DFT results

compound	symmetry	theory	result
K2Sc3InSe6	C2/m	DFT (r2SCAN)	unit cell volume 620.6 Å³; number of formula units Z 2; volume per atom 25.86 Å³
Pb2ZrSnO6	P4/mmm	DFT (PBEsol)	unit cell volume 138.6 Å³; number of atoms in the cell 10
GeSb2Te4	Pbam	rev-vdW-DF2	cell volume V 461.1 Å³; number of atoms in the cell 14
MgTi4InC2	P-6m2	DFT (r2SCAN)	unit cell volume 122.6 Å³; number of formula units Z 1
In2AsSb	Pmn2_1	DFT (PBEsol)	volume of the unit cell 250.7 Å³; number of atoms in the cell 8
PtCo3Si4	R3	MACE-MPA-0 (machine-learned potential)	unit-cell volume (hexagonal axes, 24 atoms) 280.9 Å³
Mg3HfAu4	P4/mmm	DFT (r2SCAN)	conventional cell volume (8 atoms) 143.9 Å³
MgLaCuZn	Imm2	DFT (r2SCAN)	cell volume 168.8 Å³; number of atoms in the cell 8
half-Heusler ZrCoSb	-	DFT (r2SCAN)	volume of the unit cell (Z = 4) 223.2 Å³
HgSnSeTe	R3m	DFT (PBE)	cell volume V (hexagonal axes, Z = 3) 342.5 Å³
Pb2CuAuO4	P4/mmm	MACE-MPA-0 (machine-learned potential)	unit cell volume 127.8 Å³; number of atoms in the cell 8; volume per atom 15.98 Å³
WMoSe3Te	Pmc2_1	PBE+D3(BJ)	volume of the conventional unit cell 251.8 Å³; number of formula units Z 2